compound, space group, system, theory, result
Cu2MoS4, P-42m, at 300 K, r2SCAN+rVV10, lattice contribution to the thermal conductivity 7.4 W/m-K; lattice thermal conductivity κl in the absence of isotopic disorder 7.5 W/m-K; κL at 100 nm grain size 4.9 W/m-K; lattice contribution to the thermal diffusivity 4.3 mm²/s; isochoric heat capacity per unit volume 1.73 MJ/(m³ K); anharmonic phonon linewidth as a percentage of phonon frequency (weighted by heat capacity) 1.4
Ca2IrCu3, R-3m, -, r2SCAN, K0 100 GPa